Calculated properties

a (100)-oriented LaSnO surface (space group P4/nmm) (outermost layer LaSnO, subsurface LaSnO) was studied in r2SCAN, where its surface energy equals 0.74 J/m².
Within r2SCAN+rVV10, a (10-1)-oriented ordered InTe0.75Se0.25 surface (space group P2/c) (outermost layer In4Te3Se, subsurface In4Te3Se) is found to have a surface energy of 0.33 J/m².
a (111)-oriented Fe5SiB2 surface (space group I4/mcm) was studied in r2SCAN, where its surface energy equals 2.47 J/m².
Within r2SCAN, a (10-11)-oriented Zr6Fe7 surface (space group R-3m) (4.2 Å film) (remark: doubtful: it includes the strain energy of another functional's geometry) is found to have a surface energy of 2.14 J/m².
Within r2SCAN, the (100) surface of Sr2NiO4 (space group Fd-3m) (remark: perhaps lowered by a distortion) is found to have a surface energy of 0.18 J/m².
a (10-10)-oriented Sr3PbO surface (space group P63/mmc) was studied in r2SCAN, where its surface energy equals 0.77 J/m².
Within r2SCAN+rVV10, the (061) surface of Ba2YGaTe5 (space group Cmc21) (remark: perhaps lowered by a distortion) is found to have a surface energy of 0.59 J/m².
Within r2SCAN, a (20-21)-oriented Be surface (space group P63/mmc) is found to have a surface energy of 1.94 J/m². Experimentally, Be (hcp, P63/mmc) has a mean surface energy of 1 J/m².
Within r2SCAN, a (11-22)-oriented Sc5Bi3S surface (space group P63/mcm) (outermost layer Bi, subsurface 2 Sc) is found to have a surface energy of 0.76 J/m².
Within r2SCAN, a (111)-oriented ordered Li2Mg0.5Hg0.5 surface (space group P21/m) is found to have a surface energy of 0.61 J/m².
Within MACE-MPA-0 (machine-learned potential), a (100)-oriented HfTaGe surface (space group I4/mmm) (7.7 Å film) is found to have a surface energy of 2.04 J/m².
Within r2SCAN, a (112)-oriented CaPtIn2 surface (space group Cmcm) is found to have a surface energy of 0.90 J/m².
Within r2SCAN+D4, a (10-18)-oriented Ga2GeS2 surface (space group P-3m1) (remark: perhaps lowered by a distortion) is found to have a surface energy of 0.65 J/m².
a (100)-oriented Pd2AuBi surface (space group Fm-3m) (outermost layer a half-occupied layer of AuBi, subsurface 2 Pd) was studied in r2SCAN, where its surface energy equals 1.00 J/m².
The (012) surface of Sc5Pd2Ga5 (space group Immm) was studied in r2SCAN, where its surface energy equals 1.33 J/m².
a (021)-oriented ordered Cu2Te2.5Se0.5 surface (space group Pmmn) was studied in r2SCAN, where its surface energy equals 0.28 J/m².
The (20-21) surface of RbPbAu3Si2Te6 (space group P312) was studied in r2SCAN+rVV10 (remark: perhaps lowered by a distortion), where its surface energy equals 0.41 J/m².
a (20-1)-oriented Cu6B12O25 surface (space group C2) was studied in r2SCAN (remark: may be polar), where its surface energy equals 1.19 J/m².
Within r2SCAN, a (001)-oriented ordered Cd0.5Zn0.5As2 surface (space group Cc) is found to have a surface energy of 0.39 J/m².
a (106)-oriented beta-TeO2 surface (space group Pbca) was studied in r2SCAN+D4, where its surface energy equals 0.31 J/m².
Within r2SCAN, a (010)-oriented Zn2SnGeN4 surface (space group Pc) is found to have a surface energy of 1.74 J/m².
a (110)-oriented Sc2Ge2O7 surface (space group Fd-3m) was studied in r2SCAN (remark: may be polar), where its surface energy equals 1.71 J/m².
a (100)-oriented La4Co3O9 surface (space group Pnma) was studied in r2SCAN, where its surface energy equals 0.92 J/m².
Within r2SCAN+rVV10, a (210)-oriented CsIOF4 surface (space group Pnma) is found to have a surface energy of 0.20 J/m².
Within r2SCAN, a (001)-oriented Ca2Pt4Zn3 surface (space group Cmce) is found to have a surface energy of 1.34 J/m².
Within r2SCAN, a (115)-oriented Mg2Cu surface (space group Fddd) is found to have a surface energy of 1.09 J/m².
a (101)-oriented MgS2O7 surface (space group P-1) (outermost layer 2 O, subsurface SO2) was studied in r2SCAN, where its surface energy equals 0.35 J/m².
a (02-23)-oriented Ti2Mn4Al3 surface (space group P-3m1) was studied in r2SCAN, where its surface energy equals 1.73 J/m².
Within PET-OMat-S (machine-learned potential), a (001)-oriented YCu3P2 surface (space group C2/m) (6.3 Å film) is found to have a surface energy of 0.86 J/m².
Within r2SCAN, a (010)-oriented Ta2Se3 surface (space group P21/m) (5.0 Å film) is found to have a surface energy of 0.71 J/m².
Within HSE06, the (001) surface of La2Sb (space group Pnma) (10.5 Å film) (remark: doubtful: it includes the strain energy of another functional's geometry) is found to have a surface energy of 0.83 J/m².
The (110) surface of SOF2 (space group Cm) was studied in r2SCAN+rVV10 (remark: perhaps lowered by a distortion), where its surface energy equals 0.12 J/m².